PbLaSbO6 (P312, no. 149) / HSE06 hybrid DFT / theoretical band gap 3.85 eV
GaAlAs2 (P3m1, no. 156), +3.6% strain along [0001], no Poisson relaxation / PBE0 / theoretical band gap 1.97 eV